Computed values

With DFT (r2SCAN), we obtain for AgSeF6 (P312) a mean Bader basin volume (Ag) of 18.0 Å³, a mean Bader basin volume (Se) of 8.1 Å³ and a mean Bader basin volume (F) of 15.0 Å³.
With r²SCAN+rVV10, we obtain for monoclinic KSH (potassium bisulfide) (#11) a depth of the self-trapped hole's level of 2.28 eV and a hole self-trapping energy of 0.56 eV.
Calculations on Sr2PdGe2 (C2/m) with DFT (r2SCAN) yield an elastic constant (C44) of 33.7 GPa, an elastic constant (C55) of 27.5 GPa, an elastic constant (C66) of 24.7 GPa, an elastic constant (C15) of -6.2 GPa, an elastic constant (C25) of -6.9 GPa and an elastic constant (C35) of -11.5 GPa.
With hybrid DFT (HSE06), we obtain for monoclinic MgIn₂F₄ (#15) a calculated band gap of 1.81 eV.
Calculations on C6H3N2SBr (P-1) with r²SCAN with spin–orbit coupling yield a valence spin splitting of 0.00 meV, a valence spin splitting coefficient α of 0.00 eV Å, a conduction spin splitting of 0.00 meV and a conduction spin splitting coefficient α of 0.00 eV Å.
Calculations on delafossite silver chromium dioxide with r²SCAN+U yield a distance to the next valence band of its spin of 0.00 eV.
With r²SCAN with spin–orbit coupling, we obtain for mobile electrons in tetragonal LaTaO₄ (lanthanum orthotantalate) (#88) a Seebeck coefficient at 600 K (doping 1e+18 per cm³) of -802 μV/K, a Seebeck coefficient at 600 K (doping 1e+19 per cm³) of -603 μV/K, a Seebeck coefficient at 600 K (doping 1e+20 per cm³) of -405 μV/K and a Seebeck coefficient at 600 K (doping 1e+21 per cm³) of -205 μV/K.
With DFT (r2SCAN), we obtain for SrLa2SnO6 (R-3) (at 300 K) a median free path (heat carriers) of 37 nm, a median speed (heat carriers) of 2.9 km/s and a median lifetime (heat carriers) of 10 ps.
Calculations on monoclinic Ti₈Si₂Sb (#12) with DFT (r2SCAN) yield a states at the Fermi level of 0.62 per eV per atom.
Calculations on orthorhombic Y₃Pt₂Si₂ (#63) with DFT (r2SCAN) (remark: metallic, and in good metals electrons carry most of the heat) yield a bulk over shear modulus of 1.97, a longitudinal sound speed of 4.85 km/s, a transverse sound speed of 2.67 km/s, a mean sound speed of 2.97 km/s, a Debye temperature of 324 K and a minimum lattice thermal conductivity of 0.76 W/(m K).
With DFT (r2SCAN), we obtain for cubic TiTaW₂ (#216) a formation energy of -0.02 eV per atom.
Calculations on tetragonal BaFeF₆ (#139) with r²SCAN+U yield a distance to the next valence band of its spin of 1.28 eV and a distance to the valence top of the other spin of 1.11 eV.